[BEEF-vdW] NaCl-type ytterbium monosulfide: unit cell volume = 182.1 Å³, number of formula units Z = 4